DFT results

compound & symmetry & case & functional & remark & result \\
\hline
HfTiCo2Sb2 & Pm & - & DFT (r2SCAN) & - & average atomic basin volume of hafnium from Bader analysis 14.2 Å3; average atomic basin volume of titanium from Bader analysis 11.0 Å3; average atomic basin volume of cobalt from Bader analysis 15.6 Å3; average atomic basin volume of antimony from Bader analysis 24.4 Å3 \\
GeO2 (110) (P4_2/mnm) on top of ZnSe (110) (F-43m) & - & - & r2SCAN+rVV10 & - & interface separation energy 0.283 J m-2; d_min (film–substrate) 2.19 Å; interface dipole potential step ΔV -0.266 eV \\
ScVO2(SeO3)2 & P21/c & - & DFT (r2SCAN) & - & Bader partial charge averaged over Sc sites 2.19 e; Bader partial charge averaged over V sites 2.25 e; Bader partial charge averaged over Se sites 2.14 e; Bader partial charge averaged over O sites -1.09 e \\
SmIrSb & Pnma & - & DFT (r2SCAN) & - & average atomic basin volume of samarium from Bader analysis 18.2 Å3; average atomic basin volume of iridium from Bader analysis 25.3 Å3; average atomic basin volume of antimony from Bader analysis 22.3 Å3 \\
LaGd3Cr4O12 & Pm & - & DFT (r2SCAN) & - & Weiss temperature θ_W -79 K \\
YZn3P3 & P63/mmc & - & DFT (PBEsol) & - & frequency of the lowest Γ-point optical mode (negative values denote imaginary frequencies) -33.40 1/cm \\
CaMn2ZrO6 & R3 & - & r2SCAN+U & - & effective density of states at the valence band edge at 300 K 6.8e+19 per cm³; splitting between the top valence band and the next same-spin band 0.26 eV; separation of the valence-band edges of the two spin channels 1.95 eV \\
Sc2Te3 (001) (Fddd)/CsS (011) (Immm) interface & - & - & r2SCAN+rVV10 with HSE06 band edges & - & valence band discontinuity ΔE_v (positive if higher in the film) 1.07 eV; conduction band discontinuity ΔE_c (positive if higher in the film) -1.31 eV \\
Ba3Si2As4 & C2/c & germanium on the arsenic site (Ge_As), on the 8f position with (x, y, z) = (0.25, 0.2, 0.29) & r2SCAN+rVV10 with HSE06 band edges & - & no-phonon line energy for hole trapping by the defect in charge state -1 0.85 eV; Franck–Condon relaxation energy on hole trapping by the -1 charge state 0.23 eV; average phonon energy for hole capture in charge state -1 26 meV; lower bound on the HR factor for hole capture at charge -1 8.9; classical hole capture barrier (q = -1) 0.41 eV; luminescence peak if a centre of charge -1 captures a hole radiatively 0.62 eV \\
Ti2NbV2B6 & Cmmm & - & DFT (r2SCAN) & - & B 2p PDOS per atom integrated over occupied states 2.6; B 2p-band center vs. E_F (occupied states) -4.43 eV \\
Ba4SrCa8 (11-20) surface & R-3m & outermost layer Ba4SrCa8, subsurface Ba4SrCa8 & DFT (r2SCAN) & - & isotropic surface stress f (tensile positive) 0.0 N/m \\
C26H24Cl2FeN8O10S2 & P-1 & - & r2SCAN+rVV10 & - & Bader partial charge averaged over Cl sites 3.29 e \\
K2BaCuN6O12 & Fmmm & neutral nitrogen monovacancy (V_N) (site 2 of 3), 44-atom simulation cell & DFT (PBEsol) & - & D(E) averaged from about 0.4 eV below to about 0.4 eV above E_F 0.167 states/eV per atom; spin polarisation near the Fermi level -26.09 %; net μ_spin per cell 2.993 Bohr magnetons; maximum site-projected spin moment 0.481 Bohr magnetons \\
double perovskite Ca2FeTaO6 & - & T = 300 K & r2SCAN+U & - & cubic-to-harmonic force ratio in percent at classical thermal displacements 15; four-phonon percentage of the total scattering rate of heat-carrying phonons 7; percentage contribution of tunneling to thermal conductivity 12 \\
Ti4V3Mn5 & Amm2 & - & DFT (r2SCAN) & - & E_form -0.14 eV atom⁻¹ \\
Ba5Ga4Te4S7 & Imm2 & - & r2SCAN+rVV10 and r2SCAN & signs depend on the cell's orientation & d15 coefficient -4.7 pC/N; d24 coefficient 21.3 pC/N; d31 coefficient -2.5 pC/N; d32 coefficient -2.0 pC/N; d33 coefficient 5.5 pC/N \\
a-SiO2–ZrO2–Al2O3 (72.4 mol% SiO2, 19.5 mol% ZrO2, 8.1 mol% Al2O3) & - & - & r2SCAN+rVV10 & a learned potential made the glass; this method failed its lab check; its conductivities tend to be low & κ_AF(100 K) 0.407 W/m-K; κ_AF(150 K) 0.560 W/m-K; κ_AF(200 K) 0.666 W/m-K; κ_AF(250 K) 0.743 W/m-K; κ_AF(400 K) 0.881 W/m-K; κ_AF(500 K) 0.931 W/m-K \\
InAlAs2 & R3m & arsenic monovacancy (V_As), site 3a: 0 0 0.62 & r2SCAN+rVV10 with HSE06 band edges & - & full width at half maximum of the emission band at 300 K for hole capture at charge -1 0.33 eV \\
Y8Sn5Bi & I-4 & - & DFT (r2SCAN) & - & yttrium 4d density of states at the Fermi energy per eV per yttrium atom 1.03; tin 5s density of states at the Fermi energy per eV per tin atom 0.006; tin 5p density of states at the Fermi energy per eV per tin atom 0.065; bismuth 6s density of states at the Fermi energy per eV per bismuth atom 0.007; bismuth 6p density of states at the Fermi energy per eV per bismuth atom 0.054 \\
TlBaPuCl6 & P-31c & - & r2SCAN+rVV10 & - & magnitude of the spin contribution to the plutonium magnetic moment in the presence of SOC 4.54 Bohr magnetons; total spin moment M_spin with spin–orbit coupling (SOC) 4.85 μB per formula unit \\
Ba4O3 & R-3m & - & rev-vdW-DF2 & - & magnetization M 0.00 μ_B/atom \\
Pd6Cu2Zn & C2/m & - & DFT (r2SCAN) & - & bare Drude plasma energy 4.19 eV; lowest unscreened intraband plasma energy over electric-field directions 3.75 eV; localised surface plasmon Q factor (−ε_1/ε_2) for 633 nm light 0.61; solar absorptance at zero transmittance 31 %; visible light transmittance of a 10 nm film 24 %; spectral extent of optical hyperbolicity 0.00 eV \\
Mg3CuAl3Ge2 & P-62m & - & DFT (r2SCAN) & - & incompressibility 77 GPa \\
Ba6AuN & P-31m & - & r2SCAN+rVV10 & - & N quadrupolar coupling magnitude 0.091 MHz; highest-frequency N NQR line 0.068 MHz \\
Sc8ZrN6 & R-3 & P = 1.5 GPa & DFT (PBEsol) & - & mean atomic volume 13.7 A^3/atom \\
a-O71.43Ta28.57 & - & molybdenum on the tantalum site (Mo_Ta), averaged over sites & hybrid DFT (HSE06) & this method failed its lab check; a learned potential made the glass & effective on-site correlation energy U at charge 0 0.72 eV; effective on-site correlation energy U at charge -1 0.69 eV \\
Pd6Ag5Bi & Cmmm & - & DFT (r2SCAN) & - & mean imaginary part of the interband dielectric function from 800 to 2500 nm 39 \\
Ca2TiO4 & Fddd & - & DFT (r2SCAN) & - & incompressibility 96 GPa \\
K3AlAs2 & P-1 & aluminum monovacancy (V_Al), crystallographic site 2i, (x, y, z) = (0.43, 0.28, 0.08) & hybrid DFT (HSE06) & further charges may be stable & transition level ε(+/-) measured from the VBM 0.66 eV; transition level ε(+/-) measured down from the CBM 0.50 eV \\
V5Fe & P4/mmm & on the lattice of Ta5Fe & DFT (PBEsol) & doubtful & D(E) averaged from about 0.2 eV below to about 0.2 eV above E_F 1.413 states/eV per atom; spin polarisation near the Fermi level -6.75 %; maximum site-projected spin moment 2.257 Bohr magnetons \\
Sr2Sb2O5 & Pnma & T = 600 K & DFT (r2SCAN) & - & cubic-to-harmonic force ratio in percent at classical thermal displacements 26; four-phonon percentage of the total scattering rate of heat-carrying phonons 11; percentage contribution of tunneling to thermal conductivity 20 \\
LuScH2Br4 & P-6m2 & superlattice with 1/1 periodicity & rev-vdW-DF2 & doubtful & m_e* 2.24 m₀ \\